First-principles data

Task: estimate the r2SCAN meta-GGA result for monoclinic La4CuO7 (space group #12) (evaluated at temperature T = 300 K).
Answer: grain-interior phonon thermal conductivity parallel to a at 100 nm grain size 3.0 W/(m K), lattice contribution to the thermal conductivity along b within one grain of size 100 nm 3.4 W/(m K) and κL along c in a single 100 nm grain 2.6 W/(m K)

Task: estimate the r2SCAN+rVV10 result for trigonal La2TeS2 (space group #164) (evaluated at temperature T = 300 K).
Answer: grain-interior phonon thermal conductivity parallel to a at 100 nm grain size 3.1 W/(m K), lattice contribution to the thermal conductivity along b within one grain of size 100 nm 3.1 W/(m K) and κL along c in a single 100 nm grain 3.5 W/(m K)

Q: What does r2SCAN meta-GGA give for triclinic CuRu2(P2O7)2 (space group #2) (evaluated at temperature T = 300 K)?
A: The grain-interior phonon thermal conductivity parallel to a at 100 nm grain size is 3.7 W/(m K), the lattice contribution to the thermal conductivity along b within one grain of size 100 nm is 3.7 W/(m K) and the κL along c in a single 100 nm grain is 2.6 W/(m K).

Q: What does r2SCAN meta-GGA give for Na2BaAl4Si4O16 (space group Iba2) (at 600 K)?
A: The grain-interior phonon thermal conductivity parallel to a at 100 nm grain size is 1.6 W/(m K), the lattice contribution to the thermal conductivity along b within one grain of size 100 nm is 1.9 W/(m K) and the κL along c in a single 100 nm grain is 2.1 W/(m K).

Q: What does r2SCAN meta-GGA give for BaSr3Ge2 (space group Pmc21) (at 600 K)?
A: The grain-interior phonon thermal conductivity parallel to a at 100 nm grain size is 0.51 W/(m K), the lattice contribution to the thermal conductivity along b within one grain of size 100 nm is 0.53 W/(m K) and the κL along c in a single 100 nm grain is 0.47 W/(m K).

Q: What does r2SCAN meta-GGA give for Nd4Si3S12 (space group R3c) (at 300 K)?
A: The grain-interior phonon thermal conductivity parallel to a at 100 nm grain size is 0.37 W/(m K), the lattice contribution to the thermal conductivity along b within one grain of size 100 nm is 0.37 W/(m K) and the κL along c in a single 100 nm grain is 0.76 W/(m K).

Q: What does r2SCAN+U give for tetragonal CaMg6NiO8 (space group #123) (evaluated at temperature T = 600 K)?
A: The grain-interior phonon thermal conductivity parallel to a at 100 nm grain size is 5.4 W/(m K), the lattice contribution to the thermal conductivity along b within one grain of size 100 nm is 5.4 W/(m K) and the κL along c in a single 100 nm grain is 4.3 W/(m K).

Q: What does r2SCAN meta-GGA give for triclinic AgGeF6 (space group #2) (evaluated at temperature T = 300 K)?
A: The grain-interior phonon thermal conductivity parallel to a at 100 nm grain size is 2.8 W/(m K), the lattice contribution to the thermal conductivity along b within one grain of size 100 nm is 2.2 W/(m K) and the κL along c in a single 100 nm grain is 3.4 W/(m K).

Q: What does r2SCAN meta-GGA give for tetragonal Mg2SnSiN4 (space group #121) (evaluated at temperature T = 600 K)?
A: The grain-interior phonon thermal conductivity parallel to a at 100 nm grain size is 14 W/(m K), the lattice contribution to the thermal conductivity along b within one grain of size 100 nm is 14 W/(m K) and the κL along c in a single 100 nm grain is 9.2 W/(m K).

Q: What does r2SCAN+U give for triclinic La5Mo2O12 (space group #1) (evaluated at temperature T = 600 K)?
A: The grain-interior phonon thermal conductivity parallel to a at 100 nm grain size is 1.9 W/(m K), the lattice contribution to the thermal conductivity along b within one grain of size 100 nm is 2.2 W/(m K) and the κL along c in a single 100 nm grain is 1.7 W/(m K).

Q: What does r2SCAN meta-GGA give for rhombohedral Ba3YIrO6 (space group #167) (evaluated at temperature T = 600 K)?
A: The grain-interior phonon thermal conductivity parallel to a at 100 nm grain size is 1.9 W/(m K), the lattice contribution to the thermal conductivity along b within one grain of size 100 nm is 1.9 W/(m K) and the κL along c in a single 100 nm grain is 3.5 W/(m K).

Task: estimate the r2SCAN meta-GGA result for FeGe (space group C2/m) (at 300 K) (remark: metallic, and in good metals electrons carry most of the heat; the lattice part leaves out scattering by electrons, so may be too high).
Answer: grain-interior phonon thermal conductivity parallel to a at 100 nm grain size 2.1 W/(m K), lattice contribution to the thermal conductivity along b within one grain of size 100 nm 4.2 W/(m K) and κL along c in a single 100 nm grain 4.5 W/(m K)

Task: estimate the r2SCAN meta-GGA result for Er2SiO4S (space group Cmce) (at 300 K).
Answer: grain-interior phonon thermal conductivity parallel to a at 100 nm grain size 2.5 W/(m K), lattice contribution to the thermal conductivity along b within one grain of size 100 nm 2.1 W/(m K) and κL along c in a single 100 nm grain 2.7 W/(m K)

Q: What does r2SCAN meta-GGA give for monoclinic CrON (space group #12) (evaluated at temperature T = 300 K)?
A: The grain-interior phonon thermal conductivity parallel to a at 100 nm grain size is 21 W/(m K), the lattice contribution to the thermal conductivity along b within one grain of size 100 nm is 20 W/(m K) and the κL along c in a single 100 nm grain is 24 W/(m K).

Task: estimate the r2SCAN+rVV10 result for hexagonal CsAs4O6I (space group #191) (evaluated at temperature T = 600 K).
Answer: grain-interior phonon thermal conductivity parallel to a at 100 nm grain size 3.3 W/(m K), lattice contribution to the thermal conductivity along b within one grain of size 100 nm 3.3 W/(m K) and κL along c in a single 100 nm grain 0.48 W/(m K)

Q: What does r2SCAN+rVV10 give for Mn3SbTe3 (space group P63/m) (at 300 K) (remark: metallic, and in good metals electrons carry most of the heat; the lattice part leaves out scattering by electrons, so may be too high)?
A: The grain-interior phonon thermal conductivity parallel to a at 100 nm grain size is 0.65 W/(m K), the lattice contribution to the thermal conductivity along b within one grain of size 100 nm is 0.65 W/(m K) and the κL along c in a single 100 nm grain is 1.5 W/(m K).

Q: What does r2SCAN+rVV10 give for tetragonal CsKYb2P2 (space group #99) (evaluated at temperature T = 300 K)?
A: The grain-interior phonon thermal conductivity parallel to a at 100 nm grain size is 0.93 W/(m K), the lattice contribution to the thermal conductivity along b within one grain of size 100 nm is 0.93 W/(m K) and the κL along c in a single 100 nm grain is 0.39 W/(m K).

Q: What does r2SCAN meta-GGA give for monoclinic NbP2O7 (space group #4) (evaluated at temperature T = 600 K)?
A: The grain-interior phonon thermal conductivity parallel to a at 100 nm grain size is 1.5 W/(m K), the lattice contribution to the thermal conductivity along b within one grain of size 100 nm is 1.2 W/(m K) and the κL along c in a single 100 nm grain is 1.3 W/(m K).

Q: What does r2SCAN meta-GGA give for tetragonal CaLaAlO4 (space group #107) (evaluated at temperature T = 600 K)?
A: The grain-interior phonon thermal conductivity parallel to a at 100 nm grain size is 3.7 W/(m K), the lattice contribution to the thermal conductivity along b within one grain of size 100 nm is 3.7 W/(m K) and the κL along c in a single 100 nm grain is 2.2 W/(m K).

Q: What does r2SCAN meta-GGA give for orthorhombic CaScO(BO3) (space group #62) (evaluated at temperature T = 300 K)?
A: The grain-interior phonon thermal conductivity parallel to a at 100 nm grain size is 2.2 W/(m K), the lattice contribution to the thermal conductivity along b within one grain of size 100 nm is 3.5 W/(m K) and the κL along c in a single 100 nm grain is 2.2 W/(m K).

Q: What does r2SCAN+U give for orthorhombic MnSiO3 (space group #60) (evaluated at temperature T = 300 K)?
A: The grain-interior phonon thermal conductivity parallel to a at 100 nm grain size is 1.3 W/(m K), the lattice contribution to the thermal conductivity along b within one grain of size 100 nm is 1.2 W/(m K) and the κL along c in a single 100 nm grain is 4.0 W/(m K).

Q: What does r2SCAN meta-GGA give for tetragonal MnGa2S4 (space group #111) (evaluated at temperature T = 300 K)?
A: The grain-interior phonon thermal conductivity parallel to a at 100 nm grain size is 8.9 W/(m K), the lattice contribution to the thermal conductivity along b within one grain of size 100 nm is 8.9 W/(m K) and the κL along c in a single 100 nm grain is 3.8 W/(m K).

Task: estimate the r2SCAN meta-GGA result for orthorhombic KCuHfSe2S (space group #63) (evaluated at temperature T = 300 K).
Answer: grain-interior phonon thermal conductivity parallel to a at 100 nm grain size 2.5 W/(m K), lattice contribution to the thermal conductivity along b within one grain of size 100 nm 0.44 W/(m K) and κL along c in a single 100 nm grain 2.5 W/(m K)

Task: estimate the r2SCAN meta-GGA result for rhombohedral CaAl2O(BO3)2 (space group #167) (evaluated at temperature T = 300 K).
Answer: grain-interior phonon thermal conductivity parallel to a at 100 nm grain size 3.9 W/(m K), lattice contribution to the thermal conductivity along b within one grain of size 100 nm 3.9 W/(m K) and κL along c in a single 100 nm grain 3.1 W/(m K)

Task: estimate the r2SCAN+rVV10 result for rhombohedral ZrNBr (space group #166) (evaluated at temperature T = 300 K).
Answer: grain-interior phonon thermal conductivity parallel to a at 100 nm grain size 12 W/(m K), lattice contribution to the thermal conductivity along b within one grain of size 100 nm 12 W/(m K) and κL along c in a single 100 nm grain 0.67 W/(m K)

Task: estimate the r2SCAN meta-GGA result for KCdZn2(BO3)2F (space group P-31c) (at 300 K).
Answer: grain-interior phonon thermal conductivity parallel to a at 100 nm grain size 1.5 W/(m K), lattice contribution to the thermal conductivity along b within one grain of size 100 nm 1.5 W/(m K) and κL along c in a single 100 nm grain 1.3 W/(m K)

Q: What does r2SCAN meta-GGA give for orthorhombic MgRuO4 (space group #30) (evaluated at temperature T = 300 K)?
A: The grain-interior phonon thermal conductivity parallel to a at 100 nm grain size is 4.6 W/(m K), the lattice contribution to the thermal conductivity along b within one grain of size 100 nm is 6.5 W/(m K) and the κL along c in a single 100 nm grain is 8.4 W/(m K).

Q: What does r2SCAN meta-GGA give for orthorhombic CsPdAlF6 (space group #62) (evaluated at temperature T = 300 K)?
A: The grain-interior phonon thermal conductivity parallel to a at 100 nm grain size is 0.89 W/(m K), the lattice contribution to the thermal conductivity along b within one grain of size 100 nm is 1.7 W/(m K) and the κL along c in a single 100 nm grain is 0.77 W/(m K).

Q: What does r2SCAN meta-GGA give for akimotoite (MgSiO3) (space group R-3) (at 300 K)?
A: The grain-interior phonon thermal conductivity parallel to a at 100 nm grain size is 18 W/(m K), the lattice contribution to the thermal conductivity along b within one grain of size 100 nm is 18 W/(m K) and the κL along c in a single 100 nm grain is 12 W/(m K).

Task: estimate the r2SCAN meta-GGA result for monoclinic YScO2(O2) (space group #8) (evaluated at temperature T = 300 K).
Answer: grain-interior phonon thermal conductivity parallel to a at 100 nm grain size 9.5 W/(m K), lattice contribution to the thermal conductivity along b within one grain of size 100 nm 8.2 W/(m K) and κL along c in a single 100 nm grain 6.8 W/(m K)

Q: What does r2SCAN+rVV10 give for tetragonal Ag2MnInSe4 (space group #82) (evaluated at temperature T = 300 K) (remark: metallic, and in good metals electrons carry most of the heat; the lattice part leaves out scattering by electrons, so may be too high)?
A: The grain-interior phonon thermal conductivity parallel to a at 100 nm grain size is 0.70 W/(m K), the lattice contribution to the thermal conductivity along b within one grain of size 100 nm is 0.70 W/(m K) and the κL along c in a single 100 nm grain is 0.66 W/(m K).

Q: What does r2SCAN meta-GGA give for monoclinic GaAl2CrS6 (space group #15) (evaluated at temperature T = 600 K)?
A: The grain-interior phonon thermal conductivity parallel to a at 100 nm grain size is 1.5 W/(m K), the lattice contribution to the thermal conductivity along b within one grain of size 100 nm is 1.6 W/(m K) and the κL along c in a single 100 nm grain is 2.1 W/(m K).